{"compound": "rhombohedral ordered Sr0.5Ca0.5Te", "space_group": "R-3m, #166", "method": "r2SCAN with spin–orbit coupling", "undoped Seebeck coefficient (900 K) [μV/K]": -267}
{"compound": "monoclinic barium platinum arsenide (BaPt4As6)", "space_group": "C2/c, #15", "method": "HSE06 with spin–orbit coupling", "undoped Seebeck coefficient (900 K) [μV/K]": -84}
{"compound": "RuGa2", "space_group": "Fddd", "method": "HSE06 with spin–orbit coupling", "undoped Seebeck coefficient (a, 600 K) [μV/K]": 445, "undoped Seebeck coefficient (a, 900 K) [μV/K]": 302, "undoped Seebeck coefficient (b, 600 K) [μV/K]": 310, "undoped Seebeck coefficient (b, 900 K) [μV/K]": 207, "undoped Seebeck coefficient (c, 600 K) [μV/K]": 296, "undoped Seebeck coefficient (c, 900 K) [μV/K]": 204}
{"compound": "HfRhBi", "space_group": "F-43m", "method": "HSE06 with spin–orbit coupling", "undoped Seebeck coefficient (600 K) [μV/K]": -119, "undoped Seebeck coefficient (900 K) [μV/K]": -51}
{"compound": "Pt5PbSi", "space_group": "P4/mmm", "method": "HSE06 with spin–orbit coupling", "undoped Seebeck coefficient (300 K) [μV/K]": 0, "undoped Seebeck coefficient (600 K) [μV/K]": 1, "undoped Seebeck coefficient (900 K) [μV/K]": -1}
{"compound": "trigonal magnesium beryllium phosphide (MgBe2P2)", "space_group": "P-3m1, #164", "method": "r2SCAN with spin–orbit coupling", "remark": "The undoped crystal's own electrons and holes change the coefficient by 10 μV/K or more up to 10¹⁸ per cm³ at 900 K, and the second set's often at heavier doping and lower temperature too. Those values hang on the gap, and on giving electrons and holes the same relaxation time. r2SCAN usually makes a gap too narrow. HSE06 gives these bands a gap of 1.26 eV", "undoped Seebeck coefficient (600 K) [μV/K]": -325, "undoped Seebeck coefficient (900 K) [μV/K]": -216}
{"compound": "wurtzite InSb", "space_group": "P63mc", "method": "HSE06 with spin–orbit coupling", "undoped Seebeck coefficient (300 K) [μV/K]": -193, "undoped Seebeck coefficient (600 K) [μV/K]": -130, "undoped Seebeck coefficient (900 K) [μV/K]": -115}
{"compound": "orthorhombic Sr2ZnSbP", "space_group": "Cmc2_1, #36", "method": "HSE06 with spin–orbit coupling", "undoped Seebeck coefficient (a, 300 K) [μV/K]": 705, "undoped Seebeck coefficient (a, 600 K) [μV/K]": 362, "undoped Seebeck coefficient (a, 900 K) [μV/K]": 252, "undoped Seebeck coefficient (b, 300 K) [μV/K]": 785, "undoped Seebeck coefficient (b, 600 K) [μV/K]": 510, "undoped Seebeck coefficient (b, 900 K) [μV/K]": 397}